Task: estimate the r2SCAN and HSE06 result for As1 Cu2 O7 V1 [Cm].
Answer: stiffness coefficient c11 37.3 GPa, stiffness coefficient c12 36.0 GPa, stiffness coefficient c13 56.3 GPa, stiffness coefficient c22 201 GPa, stiffness coefficient c23 103 GPa and stiffness coefficient c33 179 GPa

Task: estimate the DFT-r2SCAN result for Fe4 Ta1 Ti5 [P4/mmm].
Answer: stiffness coefficient c11 383 GPa, stiffness coefficient c12 88.6 GPa, stiffness coefficient c13 119 GPa, stiffness coefficient c33 311 GPa, stiffness coefficient c44 90.9 GPa and stiffness coefficient c66 67.3 GPa

Q: What does DFT-r2SCAN give for LaMoO4Br [Pc]?
A: The stiffness coefficient c11 is 133 GPa, the stiffness coefficient c12 is 30.1 GPa, the stiffness coefficient c13 is 47.4 GPa, the stiffness coefficient c22 is 101 GPa, the stiffness coefficient c23 is 63.9 GPa and the stiffness coefficient c33 is 116 GPa.

Q: What does r2SCAN+rVV10 give for Bi5 O9 Sr1 [P1]?
A: The stiffness coefficient c45 is -4.2 GPa, the stiffness coefficient c46 is 1.6 GPa and the stiffness coefficient c56 is 4.4 GPa.

Q: What does DFT-r2SCAN give for Al1 N1 Y2 Zr1 [P4/mmm]?
A: The stiffness coefficient c11 is 205 GPa, the stiffness coefficient c12 is 32.1 GPa, the stiffness coefficient c13 is 66.2 GPa, the stiffness coefficient c33 is 242 GPa, the stiffness coefficient c44 is 74.5 GPa and the stiffness coefficient c66 is 58.0 GPa.

Q: What does r2SCAN+U give for Ni1 O3 Pt1 [R-3]?
A: The stiffness coefficient c11 is 337 GPa, the stiffness coefficient c12 is 163 GPa, the stiffness coefficient c13 is 152 GPa, the stiffness coefficient c33 is 247 GPa, the stiffness coefficient c44 is 86.8 GPa and the stiffness coefficient c14 is -0.1 GPa.

Task: estimate the DFT-r2SCAN result for Al2 Co1 Fe1 Pt2 Ti2 [P-4m2].
Answer: stiffness coefficient c11 317 GPa, stiffness coefficient c12 87.1 GPa, stiffness coefficient c13 147 GPa, stiffness coefficient c33 253 GPa, stiffness coefficient c44 117 GPa and stiffness coefficient c66 55.8 GPa

Task: estimate the DFT-r2SCAN result for sodalite-type Li4Al3Si3O12Cl.
Answer: stiffness coefficient c11 92.7 GPa, stiffness coefficient c12 41.4 GPa and stiffness coefficient c44 46.2 GPa